r2SCAN+U shifted to the HSE06 gap run on Sr3Fe3TaSi2O14 (space group P321) finished: long-wavelength refractive index = 1.85, optical permittivity ε_opt = 3.43, real part of the complex refractive index at 589 nm = 1.89, long-wavelength birefringence = 0.055, Δn(589 nm) = 0.062, Abbe coefficient = 29
r2SCAN shifted to the HSE06 gap run on Ba₂LaNbO₆ (space group Pn3̄) finished: long-wavelength refractive index = 2.05, optical permittivity ε_opt = 4.22, real part of the complex refractive index at 589 nm = 2.10, Abbe coefficient = 30, direct absorption edge (α = 1 μm⁻¹) = 4.78 eV, theoretical onset–gap separation (E_onset − E_gap) = 0.22 eV
r2SCAN+rVV10 shifted to the HSE06 gap run on Fr₂RbNbTe₄ (space group I4̄2m) finished: long-wavelength refractive index = 2.34, optical permittivity ε_opt = 5.48, real part of the complex refractive index at 589 nm = 2.87, long-wavelength birefringence = 0.022, Δn(589 nm) = 0.011, direct absorption edge (α = 1 μm⁻¹) = 1.90 eV
r2SCAN shifted to the HSE06 gap run on ScGa₂AlO₆ (space group C2/c) finished: long-wavelength refractive index = 1.85, optical permittivity ε_opt = 3.41, real part of the complex refractive index at 589 nm = 1.87, long-wavelength birefringence = 0.048, Δn(589 nm) = 0.049, Abbe coefficient = 47
r2SCAN shifted to the HSE06 gap run on CmSeCl (space group Pnma) finished: long-wavelength refractive index = 2.60, optical permittivity ε_opt = 6.77, real part of the complex refractive index at 589 nm = 2.81, long-wavelength birefringence = 0.089, Δn(589 nm) = 0.130, direct absorption edge (α = 1 μm⁻¹) = 2.71 eV
r2SCAN shifted to the HSE06 gap run on Ca₅V₃O₁₂Cl (space group P6₃/m) finished: long-wavelength refractive index = 1.91, optical permittivity ε_opt = 3.66, real part of the complex refractive index at 589 nm = 1.95, long-wavelength birefringence = 0.018, Δn(589 nm) = 0.020, Abbe coefficient = 31
r2SCAN+rVV10 shifted to the HSE06 gap run on Mg2CdTe3 (space group Cc) finished: long-wavelength refractive index = 2.39, optical permittivity ε_opt = 5.73, real part of the complex refractive index at 589 nm = 2.58, long-wavelength birefringence = 0.004, Δn(589 nm) = 0.008, direct absorption edge (α = 1 μm⁻¹) = 2.74 eV
r2SCAN+rVV10 shifted to the HSE06 gap run on CsKPtS₂ (space group Imm2) finished: long-wavelength refractive index = 2.29, optical permittivity ε_opt = 5.25, real part of the complex refractive index at 589 nm = 2.43, long-wavelength birefringence = 0.540, Δn(589 nm) = 0.690, direct absorption edge (α = 1 μm⁻¹) = 2.99 eV
r2SCAN+rVV10 shifted to the HSE06 gap run on C₈H₁₀F₃N₃O₄ (space group P1) finished: long-wavelength refractive index = 1.59, optical permittivity ε_opt = 2.53, real part of the complex refractive index at 589 nm = 1.61, long-wavelength birefringence = 0.088, Δn(589 nm) = 0.094, Abbe coefficient = 51
r2SCAN shifted to the HSE06 gap run on NaGeOsO₅ (space group C2/c) finished: long-wavelength refractive index = 2.39, optical permittivity ε_opt = 5.72, real part of the complex refractive index at 589 nm = 2.88, long-wavelength birefringence = 0.788, Δn(589 nm) = 1.583, direct absorption edge (α = 1 μm⁻¹) = 2.39 eV
r2SCAN shifted to the HSE06 gap + SOC run on KAuI₂ (space group R3̄m) finished: long-wavelength refractive index = 1.74, optical permittivity ε_opt = 3.02, real part of the complex refractive index at 589 nm = 1.78, long-wavelength birefringence = 0.311, Δn(589 nm) = 0.352, Abbe coefficient = 22
r2SCAN+rVV10 shifted to the HSE06 gap run on Cs₂CuSb (space group Cmcm) finished: long-wavelength refractive index = 2.55, optical permittivity ε_opt = 6.51, real part of the complex refractive index at 589 nm = 3.55, long-wavelength birefringence = 0.317, Δn(589 nm) = 1.169, direct absorption edge (α = 1 μm⁻¹) = 2.01 eV
r2SCAN+rVV10 shifted to the HSE06 gap run on Bi₆SiTe₁₀ (space group R3̄m) finished: long-wavelength refractive index = 5.29, optical permittivity ε_opt = 28.0, real part of the complex refractive index at 589 nm = 6.32, long-wavelength birefringence = 0.248, Δn(589 nm) = 0.399, direct absorption edge (α = 1 μm⁻¹) = 1.04 eV
r2SCAN shifted to the HSE06 gap run on ordered Rb₀.₅K₁.₅RuO₄ (space group P3̄m1) finished: long-wavelength refractive index = 1.82, optical permittivity ε_opt = 3.33, real part of the complex refractive index at 589 nm = 1.90, long-wavelength birefringence = 0.054, Δn(589 nm) = 0.053, direct absorption edge (α = 1 μm⁻¹) = 2.67 eV
r2SCAN+rVV10 shifted to the HSE06 gap run on C₂₂H₁₄Br₂F₄N₆O₂Zn (space group C2) finished: long-wavelength refractive index = 1.82, optical permittivity ε_opt = 3.30, real part of the complex refractive index at 589 nm = 1.89, long-wavelength birefringence = 0.234, Δn(589 nm) = 0.261, Abbe coefficient = 14
r2SCAN+rVV10 shifted to the HSE06 gap run on SrCaMgBr₆ (space group P3̄1c) finished: long-wavelength refractive index = 1.78, optical permittivity ε_opt = 3.17, real part of the complex refractive index at 589 nm = 1.81, long-wavelength birefringence = 0.015, Δn(589 nm) = 0.016, Abbe coefficient = 35